DFT results

Q: What does r2SCAN give for La1 Mg3 Rh4 (P4/mmm, no. 123)?
A: The energy above hull is 52 meV/atom, the cohesive energy is 4.35 eV/atom, the states at Fermi level is 0.55 per eV per atom, the unenhanced Sommerfeld coefficient is 10.40 mJ/(mol K²) and the density is 7.76 g/cm³.

Q: What does r2SCAN give for Ba1 Ga6 Zn2 (P4/mmm, no. 123)?
A: The energy above hull is 108 meV/atom, the cohesive energy is 2.63 eV/atom, the states at Fermi level is 0.30 per eV per atom, the unenhanced Sommerfeld coefficient is 6.30 mJ/(mol K²) and the density is 6.28 g/cm³.

Q: What does r2SCAN give for Cu1 Mo2 Rh9 (P4/mmm, no. 123)?
A: The energy above hull is 18 meV/atom, the cohesive energy is 5.51 eV/atom, the states at Fermi level is 0.66 per eV per atom, the unenhanced Sommerfeld coefficient is 18.5 mJ/(mol K²) and the density is 11.84 g/cm³.

Task: estimate the r2SCAN result for Be1 Fe2 P1 (Fm3̄m, no. 225).
Answer: energy above hull 118 meV/atom, cohesive energy 4.33 eV/atom, states at Fermi level 0.62 per eV per atom, unenhanced Sommerfeld coefficient 5.88 mJ/(mol K²) and density 6.99 g/cm³

Q: What does r²SCAN+rVV10 give for Si1 Te3 Y4 (Cmmm, no. 65)?
A: The energy above hull is 9 meV/atom, the cohesive energy is 5.20 eV/atom, the states at Fermi level is 0.39 per eV per atom, the unenhanced Sommerfeld coefficient is 7.28 mJ/(mol K²), the density is 5.65 g/cm³ and the formation energy with spin-orbit coupling is -1.484 eV/atom.

Task: estimate the r2SCAN result for Ac1 Ni1 Zn1 (P6̄m2, no. 187).
Answer: energy above hull 32 meV/atom, cohesive energy 3.50 eV/atom, states at Fermi level 0.58 per eV per atom, unenhanced Sommerfeld coefficient 4.11 mJ/(mol K²), density 8.57 g/cm³ and formation energy with spin-orbit coupling -0.300 eV/atom

Q: What does r2SCAN give for Cu2 Rh3 Y1 (P6/mmm, no. 191)?
A: The energy above hull is 81 meV/atom, the cohesive energy is 5.02 eV/atom, the states at Fermi level is 0.86 per eV per atom, the unenhanced Sommerfeld coefficient is 12.24 mJ/(mol K²) and the density is 9.18 g/cm³.

Q: What does r2SCAN give for BiAlTaO6 (P312)?
A: The energy above hull is 111 meV/atom, the cohesive energy is 5.86 eV/atom, the states at Fermi level is 0.31 per eV per atom, the unenhanced Sommerfeld coefficient is 6.66 mJ/(mol K²), the density is 7.97 g/cm³ and the formation energy with spin-orbit coupling is -2.368 eV/atom.

Q: What does r²SCAN+rVV10 give for Bi5 Ca8 Te1 (I4̄, no. 82)?
A: The energy above hull is 0.0 meV/atom, the cohesive energy is 3.53 eV/atom, the states at Fermi level is 0.44 per eV per atom, the unenhanced Sommerfeld coefficient is 14.6 mJ/(mol K²), the density is 5.66 g/cm³ and the formation energy with spin-orbit coupling is -1.175 eV/atom.

Task: estimate the r2SCAN result for Ca1 Ge12 Pt4 (Im3̄, no. 204).
Answer: energy above hull 45 meV/atom, cohesive energy 4.52 eV/atom, states at Fermi level 0.47 per eV per atom, unenhanced Sommerfeld coefficient 18.9 mJ/(mol K²), density 8.66 g/cm³ and formation energy with spin-orbit coupling -0.320 eV/atom

Q: What does r2SCAN give for Al16 Fe3 Zr4 (P4/mmm, no. 123)?
A: The energy above hull is 79 meV/atom, the cohesive energy is 4.48 eV/atom, the states at Fermi level is 0.36 per eV per atom, the unenhanced Sommerfeld coefficient is 19.3 mJ/(mol K²) and the density is 4.28 g/cm³.

Q: What does r2SCAN give for Ag2 Ba8 Pt1 Rh1 (P2/m, no. 10)?
A: The energy above hull is 29 meV/atom, the cohesive energy is 3.09 eV/atom, the states at Fermi level is 0.47 per eV per atom, the unenhanced Sommerfeld coefficient is 13.3 mJ/(mol K²), the density is 4.76 g/cm³ and the formation energy with spin-orbit coupling is -0.314 eV/atom.

Q: What does r2SCAN give for Mg8 Ni1 (I4/mmm, no. 139)?
A: The energy above hull is 65 meV/atom, the cohesive energy is 2.01 eV/atom, the states at Fermi level is 0.35 per eV per atom, the unenhanced Sommerfeld coefficient is 7.38 mJ/(mol K²) and the density is 2.31 g/cm³.

Task: estimate the r2SCAN result for Cr2C (Pnma).
Answer: energy above hull 102 meV/atom, cohesive energy 4.76 eV/atom, states at Fermi level 0.53 per eV per atom, unenhanced Sommerfeld coefficient 3.78 mJ/(mol K²) and density 6.92 g/cm³

Q: What does r2SCAN give for La1 Pd1 Y2 (Cmcm, no. 63)?
A: The energy above hull is 34 meV/atom, the cohesive energy is 4.50 eV/atom, the states at Fermi level is 0.92 per eV per atom, the unenhanced Sommerfeld coefficient is 8.64 mJ/(mol K²) and the density is 5.89 g/cm³.

Task: estimate the r2SCAN result for La2 Mg1 Pt4 Sn3 (P4̄m2, no. 115).
Answer: energy above hull 44 meV/atom, cohesive energy 5.19 eV/atom, states at Fermi level 0.48 per eV per atom, unenhanced Sommerfeld coefficient 11.3 mJ/(mol K²), density 10.65 g/cm³ and formation energy with spin-orbit coupling -0.955 eV/atom

Task: estimate the r²SCAN+U result for Cu3 F12 La1 Li4 (Im3̄, no. 204).
Answer: energy above hull 37 meV/atom, states at Fermi level 0.76 per eV per atom, unenhanced Sommerfeld coefficient 36.0 mJ/(mol K²) and density 4.74 g/cm³

Task: estimate the r2SCAN result for Au1 Pd1 Pt3 (C2/m, no. 12).
Answer: energy above hull 79 meV/atom, cohesive energy 4.88 eV/atom, states at Fermi level 1.05 per eV per atom, unenhanced Sommerfeld coefficient 12.45 mJ/(mol K²), density 18.7 g/cm³ and formation energy with spin-orbit coupling 0.034 eV/atom

Q: What does r2SCAN give for Al2 Y2 Zn1 (C2/m, no. 12)?
A: The energy above hull is 0.0 meV/atom, the cohesive energy is 3.88 eV/atom, the states at Fermi level is 0.43 per eV per atom, the unenhanced Sommerfeld coefficient is 5.00 mJ/(mol K²) and the density is 4.43 g/cm³.

Task: estimate the r2SCAN result for Y2PtAu (P21/m).
Answer: energy above hull 0.0 meV/atom, cohesive energy 5.50 eV/atom, states at Fermi level 0.57 per eV per atom, unenhanced Sommerfeld coefficient 5.36 mJ/(mol K²), density 10.31 g/cm³ and formation energy with spin-orbit coupling -1.167 eV/atom

Q: What does r2SCAN give for SrPt2Cu3 (P6/mmm)?
A: The energy above hull is 93 meV/atom, the cohesive energy is 4.52 eV/atom, the states at Fermi level is 0.32 per eV per atom, the unenhanced Sommerfeld coefficient is 4.50 mJ/(mol K²), the density is 10.93 g/cm³ and the formation energy with spin-orbit coupling is -0.357 eV/atom.

Q: What does r2SCAN give for Ca4 Pt5 Y1 (P4/mmm, no. 123)?
A: The energy above hull is 33 meV/atom, the cohesive energy is 5.10 eV/atom, the states at Fermi level is 0.21 per eV per atom, the unenhanced Sommerfeld coefficient is 5.0 mJ/(mol K²), the density is 9.70 g/cm³ and the formation energy with spin-orbit coupling is -0.954 eV/atom.

Q: What does r²SCAN+rVV10 give for Bi2 Hg1 Sn1 (I4̄2d, no. 122)?
A: The energy above hull is 145 meV/atom, the cohesive energy is 2.18 eV/atom, the states at Fermi level is 0.14 per eV per atom, the unenhanced Sommerfeld coefficient is 1.32 mJ/(mol K²), the density is 8.11 g/cm³ and the formation energy with spin-orbit coupling is 0.125 eV/atom.

Q: What does r2SCAN give for Sn1 Ti2 (Pnma, no. 62)?
A: The energy above hull is 0.0 meV/atom, the cohesive energy is 4.59 eV/atom, the states at Fermi level is 0.55 per eV per atom, the unenhanced Sommerfeld coefficient is 3.87 mJ/(mol K²), the density is 6.43 g/cm³ and the formation energy with spin-orbit coupling is -0.384 eV/atom.

Q: What does r2SCAN give for As4 Cu2 Hf2 Pd2 Zr1 (Pm, no. 6)?
A: The energy above hull is 73 meV/atom, the cohesive energy is 4.88 eV/atom, the states at Fermi level is 0.37 per eV per atom, the unenhanced Sommerfeld coefficient is 9.5 mJ/(mol K²), the density is 9.37 g/cm³ and the formation energy with spin-orbit coupling is -0.706 eV/atom.

Task: estimate the r2SCAN result for Co2 La2 Si1 (C2/c, no. 15).
Answer: energy above hull 136 meV/atom, cohesive energy 4.67 eV/atom, states at Fermi level 0.30 per eV per atom, unenhanced Sommerfeld coefficient 3.55 mJ/(mol K²) and density 7.17 g/cm³

Task: estimate the r2SCAN result for Ga3 La4 Sn1 (Pmm2, no. 25).
Answer: energy above hull 21 meV/atom, cohesive energy 4.19 eV/atom, states at Fermi level 0.60 per eV per atom, unenhanced Sommerfeld coefficient 11.36 mJ/(mol K²), density 6.26 g/cm³ and formation energy with spin-orbit coupling -0.758 eV/atom

Q: What does r2SCAN give for Ge2 Ir1 (C2/m, no. 12)?
A: The energy above hull is 39 meV/atom, the cohesive energy is 5.19 eV/atom, the states at Fermi level is 0.32 per eV per atom, the unenhanced Sommerfeld coefficient is 2.25 mJ/(mol K²), the density is 11.38 g/cm³ and the formation energy with spin-orbit coupling is -0.213 eV/atom.

Task: estimate the r2SCAN result for CsCl-type PdCu.
Answer: energy above hull 0.0 meV/atom, cohesive energy 4.12 eV/atom, states at Fermi level 0.55 per eV per atom, unenhanced Sommerfeld coefficient 2.62 mJ/(mol K²) and density 10.67 g/cm³

Q: What does r2SCAN give for Ge2 Ni1 Sc2 (P4/mbm, no. 127)?
A: The energy above hull is 93 meV/atom, the cohesive energy is 4.87 eV/atom, the states at Fermi level is 0.45 per eV per atom, the unenhanced Sommerfeld coefficient is 5.35 mJ/(mol K²) and the density is 5.80 g/cm³.

Q: What does r2SCAN give for NdRhGe2 (Cmcm)?
A: The energy above hull is 0.0 meV/atom, the states at Fermi level is 0.45 per eV per atom, the unenhanced Sommerfeld coefficient is 4.24 mJ/(mol K²) and the density is 8.15 g/cm³.

Task: estimate the r2SCAN result for In1 Mg1 Sn4 (P2₁/c, no. 14).
Answer: energy above hull 177 meV/atom, cohesive energy 2.75 eV/atom, states at Fermi level 0.46 per eV per atom, unenhanced Sommerfeld coefficient 6.42 mJ/(mol K²), density 6.41 g/cm³ and formation energy with spin-orbit coupling 0.115 eV/atom